| Crystal | Symmetry | Theory | Wavelength (dip in reflectance) [nm] | Reflectance (dip in reflectance) [%] |
|---|---|---|---|---|
| Ag2Au3Al2 | C2/m | r2SCAN meta-GGA | 630 | 62 |
| scandium cobalt ruthenium silicide ScCoRuSi | F4̄3m, #216 | r2SCAN meta-GGA | 520 | 39 |
| 1T-molybdenum(IV) sulfide | - | r²SCAN+rVV10 | 440 | 26 |
| intermetallic Y₃RhAu₂Zn₃ | P6̄2m, #189 | r2SCAN meta-GGA | 550 | 46 |
| Ag2 Cu1 Ge1 Te4 | I4̄, #82 | r²SCAN+rVV10 | 550 | 20 |
| intermetallic SrMgIn₂ | Cmcm, #63 | r2SCAN meta-GGA | 500 | 58 |
| intermetallic Zr₂TaAl | P4/mmm, #123 | r2SCAN meta-GGA | 580 | 49 |
| intermetallic Hf₂CuZn₁₆ | R3m, #160 | r2SCAN meta-GGA | 690 | 54 |
| YAuZn3 | Cmcm | r2SCAN meta-GGA | 390 | 43 |
| YAu2Sn | P63/mmc | r2SCAN meta-GGA | 700 | 44 |
| pyrite-type rhodium diselenide | Pa3̄, #205 | r2SCAN meta-GGA | 700 | 28 |
| europium copper phosphide EuCu₆P₂ | P4/mmm, #123 | r2SCAN meta-GGA | 420 | 37 |
| intermetallic Sr₃Au₂Al₄ | C2/m, #12 | r2SCAN meta-GGA | 430 | 28 |
| calcium lanthanum telluride CaLa₂Te₃ | P3̄m1, #164 | r²SCAN+rVV10 | 520 | 14 |
| ordered SrCu₃Ga₀.₅Al₀.₅ | R3̄m, #166 | r2SCAN meta-GGA | 720 | 68 |
| intermetallic Ti₂CuZn | P4/mmm, #123 | r2SCAN meta-GGA | 640 | 46 |
| barium palladium copper germanide Ba₂PdCu₃Ge₄ | P4̄m2, #115 | r2SCAN meta-GGA | 460 | 32 |
| Y6Ru5Rh | Immm | r2SCAN meta-GGA | 420 | 35 |
| Ag5 Ge1 Te6 | C2/m, #12 | r²SCAN+rVV10 | 490 | 36 |
| tin triphosphide | R3̄m, #166 | r2SCAN meta-GGA | 670 | 36 |
| barium indium zirconium oxide Ba₂InZrO₆ | P4/mmm, #123 | r2SCAN meta-GGA | 680 | 1 |
| samarium cobalt silicide SmCo₂Si₂ | I4/mmm, #139 | r2SCAN meta-GGA | 430 | 38 |
| intermetallic BaSrAgAu | F4̄3m, #216 | r2SCAN meta-GGA | 580 | 26 |
| intermetallic Sc₂PtAu | Amm2, #38 | r2SCAN meta-GGA | 400 | 38 |